First-principles data

Compound  Symmetry  Functional  Result
ZrPu2Tl3Te6  C2/m, #12  r²SCAN+rVV10  unit cell volume (24 atoms) 812.9 Å³
In3Ta  I4/mmm, #139  hybrid DFT (HSE06)  volume of the unit cell 165.0 Å³; number of atoms in the cell 8; volume per atom 20.62 Å³
Nb2CoIrPb2  P-4m2  HISS  unit cell volume 113.8 Å³; number of formula units Z 1
AlCuTe2  R-3m, #166  DFT (PBE)  cell volume (hexagonal axes) 273.1 Å³; number of atoms in the cell 12